Computed values

PBEsol predicts that BaNa$_{2}$Mg (Fm$\bar{3}$m, No. 225) has a N(E) within ~0.2 eV of E$_{F}$ of 0.980 states/eV per atom, a Fermi velocity averaged over the Fermi surface of 3.492 10⁵ m/s, a G$_{VRH}$ of 4.02 GPa, an aggregate Young's modulus Y (VRH) of 10.94 GPa, a C11 of 15.41 GPa and a C12 of 12.04 GPa.
r2SCAN predicts that CoNiSi (Pnma) has a g(E$_{F}$) of 0.53 per eV per atom.
r2SCAN with HSE06 band edges gives a Sn-for-In substitution in chalcopyrite InGaP$_{2}$ (at the allowed chemical potentials that minimize its formation energy) (remark: further charges may be stable) a ΔE$_{f}$(q = +1) with the Fermi energy at the VBM of -0.78 eV and a ΔE$_{f}$(q = -1) with the Fermi energy at the VBM of 3.17 eV.
r2SCAN gives Fe2MnGe (Fm-3m) a real permittivity ε′ at 633 nm of 0.28 and an absorptive part ε$_{2}$ of the complex permittivity for 633 nm light of 26.
r2SCAN+rVV10 shifted to the HSE06 gap gives K$_{2}$Tl$_{3}$InCl$_{6}$ (C2/m, No. 12) a principal refractive index at 589 nm (27° from a) of 2.03, a refractive index at 589 nm for light polarized along b of 2.04 and a principal index of refraction at λ = 589 nm with vibration direction 13° from c of 2.04.
r2SCAN predicts that BaPb$_{2}$GaO$_{4}$F (I4/mcm, No. 140) has an enthalpy of formation of -2.1 eV per atom.
r2SCAN+rVV10 gives amorphous germanium-antimony-selenium (35 at.% Ge, 35 at.% Sb and 30 at.% Se) (remark: a learned potential made the glass; this method failed its lab check; its conductivities tend to be low) a thermal conductivity (Allen-Feldman, 300 K) of 0.179 W/(m·K) and a thermal diffusivity κ/(ρc) at room temperature of 0.127 mm²/s.
r2SCAN predicts that LiBrF$_{2}$ (R$\bar{3}$m, No. 166) has an enthalpy of formation of -1.8 eV per atom.
HSE06 gives Mn$_{3}$Se$_{2}$S$_{2}$ (P$\bar{1}$, No. 2) a theoretical energy gap of 0.1 eV.
r2SCAN+rVV10 predicts that the α-W(100)/high-temperature BaGeO$_{3}$(001) interface (remark: this method failed a lab check: work of separation) has a work of separation of 1.35 J/m^2.
r2SCAN predicts that La$_{2}$Cu$_{6}$P$_{5}$ (I4/mmm, No. 139) has a crystallographic density D$_{x}$ of 6.40 g/cm³, an energy relative to competing phases of 8 meV per atom, an atomization energy per atom of 4.38 eV per atom and a N(E$_{F}$) of 0.36 per eV per atom.
r2SCAN predicts that Ra$_{2}$YbSbO$_{6}$ (Fm$\bar{3}$m, No. 225) has a volume per atom of 15 Å3/atom.
PBEsol predicts that a (1 1 0) slab of CoNi$_{3}$ (P4/mmm, No. 123) (film 3.5 angstroms in thickness) has a ⟨d$_{NN}$⟩ of 2.346 angstrom, a film thickness t from the outermost nuclear positions of 1.632 angstrom and a minimum interatomic distance of 2.310 angstrom.
r2SCAN+U predicts that NaFeO$_{3}$ (R$\bar{3}$, No. 148) has a valence-band separation E$_{v1}$ − E$_{v2}$ within the VBM spin channel of 0.18 eV.
PET-OMat-S (machine-learned potential) gives Ti$_{3}$InN (Pm$\bar{3}$m, No. 221) a lowest q = 0 optical phonon frequency ν$_{opt}$ (minus sign if imaginary) of 162.3 cm⁻¹.
r2SCAN predicts that ZrIn$_{2}$ (I4$_{1}$/amd, No. 141) has a net spin moment of 0.0 μB per atom.
HSE06 gives a random alloy of Ba$_{5}$Nb$_{3.5}$Ta$_{0.5}$O$_{15}$ (P$\bar{3}$m1, No. 164) a theoretical energy gap of 4.2 eV.
r2SCAN gives Mg$_{4}$LaAl$_{3}$ (P4/mmm, No. 123) a volume per atom of 24 Å3/atom.
r2SCAN predicts that GaNb$_{3}$N$_{4}$ (Pm$\bar{3}$m, No. 221) has an optical transmission window width above the lowest-energy plasmon of 0.00 eV, a chroma C* of 13, a L* value of 94, an a* (CIE 1976 L*a*b*) of -3, a b* of 13 and a lowest principal plasma energy of 6.10 eV.
r2SCAN + SOC gives TaNi$_{5}$Rh$_{2}$ (Pbam, No. 55) a μ$_{orb}$ of Ta (spins ∥ a) of -0.005 Bohr magnetons and an orbital moment per Ta atom (M ∥ c) of -0.006 Bohr magnetons.
r2SCAN predicts that Nb$_{2}$Mo$_{4}$IrAl (Pm, No. 6) (remark: doubtful) has an electron-phonon interaction constant lambda of 1.425 and an electron mean free path at room temperature of 0.964 nm.
mBEEF predicts that MgPb$_{2}$Sn$_{2}$S$_{5}$ (R3m, No. 160) has a theoretical minimum direct band gap of 0.612 eV.
r2SCAN gives Lu$_{3}$AlO$_{6}$ (Cmc2$_{1}$, No. 36) an energy spacing of the two uppermost valence bands of 0.00 eV.
MS-PBEl gives Ti$_{2}$Al$_{2}$C$_{3}$ (C2/m, No. 12) (+2.25% shear, axes [001] and [010]) a N(E) within ~0.2 eV of E$_{F}$ of 0.340 states/eV per atom.